Calculations on Cu2NiCo in P4/mmm with r2SCAN-L yield a net magnetization of 0.60 μB per atom.
Calculations on monoclinic germanium monoarsenide (temperature: 600 K) with r2SCAN+rVV10 yield an upper cut-off frequency enclosing 50% of the integrated spectral thermal conductivity κ(ω) of 50 cm⁻¹ and an upper cut-off frequency enclosing 90% of the integrated spectral thermal conductivity κ(ω) of 107 cm⁻¹.
With r2SCAN meta-GGA, we obtain for Pd3PtAu2 in P4/mmm, no. 123 an optical absorption per unit volume of a small spherical particle in water between 400 and 700 nm of 17 μm²/μm³ and an optical absorption per unit volume of a small spherical particle in water between 700 and 1350 nm of 3.6 μm²/μm³.
Calculations on Eu3S2F4 in I4/mmm, no. 139 with r2SCAN meta-GGA yield a 5d orbital population per Eu atom (occupied states) of 1.2, an EF-referenced center of mass of the occupied Eu 5d partial DOS of -4.53 eV, a 4f orbital population per Eu atom (occupied states) of 6.5, a 3p orbital population per S atom (occupied states) of 4.6 and an EF-referenced center of mass of the occupied S 3p partial DOS of -1.73 eV.
Calculations on Au5Pd in P4/mmm, no. 123 with DFT (PBEsol) yield a C33 of 198.2 GPa, a C44 of 49.01 GPa, a Poisson's ratio (Voigt–Reuss–Hill average) of 0.421, a polycrystalline P-wave velocity of 3.475 km/s, a polycrystalline shear wave velocity of 1.284 km/s and a Debye temperature ΘD from the average sound velocity of 170.2 K.
Calculations on La5Y3Se8 in R-3m with r2SCAN+rVV10 yield a plasma frequency of 5.02 eV, an rms Fermi velocity ⟨v_F²⟩^(1/2) of 6.70 ×10⁵ m/s, a ρλ of 14.1 ×10⁻¹⁶ Ω m², a minimum plasma frequency of 4.96 eV, a highest plasma frequency ωp in any direction of 5.13 eV and a product of bulk resistivity and mean free path (ρ0λ) along the optimal axis of 13.3 ×10⁻¹⁶ Ω m².
With r2SCAN meta-GGA, we obtain for Sc4MgNi5 in P4/mmm, no. 123 a perceptual lightness L* of 68, an a* coordinate in CIELAB color space of 8, a b* (CIELAB color) of 0.00 and a C* of 8.
Calculations on BaAgAuF6 in C2, no. 5 with r2SCAN meta-GGA yield a volume per atom of 17.3 A^3/atom.